We ran r2SCAN on FeNi9Sn2 in P4/mmm, No. 123 and found that its energy above hull is 19 meV/atom, its cohesive energy is 4.54 eV/atom, its states at Fermi level is 0.43 per eV per atom, its unenhanced Sommerfeld coefficient is 12.2 mJ/(mol K²), its density is 9.47 g/cm³ and its formation energy with spin-orbit coupling is -0.114 eV/atom. When Sc2MgNi2 in Immm is calculated with r2SCAN, the energy above hull is 43 meV/atom, the cohesive energy is 4.15 eV/atom, the states at Fermi level is 0.73 per eV per atom, the unenhanced Sommerfeld coefficient is 8.55 mJ/(mol K²) and the density is 4.54 g/cm³. When ScZr2Pt2 in P4/mbm, No. 127 is calculated with r2SCAN, the energy above hull is 81 meV/atom, the cohesive energy is 6.34 eV/atom, the states at Fermi level is 0.77 per eV per atom, the unenhanced Sommerfeld coefficient is 9.05 mJ/(mol K²), the density is 10.33 g/cm³ and the formation energy with spin-orbit coupling is -0.987 eV/atom. When Cu2GaS3 in Cc, No. 9 is calculated with r2SCAN, the energy above hull is 0.0 meV/atom, the cohesive energy is 3.83 eV/atom, the states at Fermi level is 0.50 per eV per atom, the unenhanced Sommerfeld coefficient is 7.02 mJ/(mol K²) and the density is 4.46 g/cm³. When SrMg9Pd3 in C2/m is calculated with r2SCAN, the energy above hull is 41 meV/atom, the cohesive energy is 2.63 eV/atom, the states at Fermi level is 0.42 per eV per atom, the unenhanced Sommerfeld coefficient is 12.7 mJ/(mol K²) and the density is 3.84 g/cm³. When Sr2MgIr3As4 in P-4m2, No. 115 is calculated with r2SCAN, the energy above hull is 125 meV/atom, the cohesive energy is 4.52 eV/atom, the states at Fermi level is 0.48 per eV per atom, the unenhanced Sommerfeld coefficient is 11.4 mJ/(mol K²), the density is 9.09 g/cm³ and the formation energy with spin-orbit coupling is -0.701 eV/atom. When Cu6BeSnS8 in F-43m, No. 216 is calculated with r2SCAN, the energy above hull is 38 meV/atom, the cohesive energy is 3.82 eV/atom, the states at Fermi level is 0.67 per eV per atom, the unenhanced Sommerfeld coefficient is 25.3 mJ/(mol K²), the density is 4.46 g/cm³ and the formation energy with spin-orbit coupling is -0.442 eV/atom. We ran r2SCAN on PrOs4B4 in P42/n (remark: 4f levels left out) and found that its energy above hull is 0.0 meV/atom, its states at Fermi level is 0.70 per eV per atom, its unenhanced Sommerfeld coefficient is 14.76 mJ/(mol K²), its density is 13.58 g/cm³ and its formation energy with spin-orbit coupling is -0.412 eV/atom.